- cotunnite-type MnF2: r²SCAN (remark: not the ground state) unit cell volume 129.0 Å³, number of formula units Z 4, volume per atom 10.75 Å³
- Rh3Nb2Ta (P4/mmm, #123): r²SCAN cell volume V 93.78 Å³, number of atoms in the cell 6, volume per atom 15.63 Å³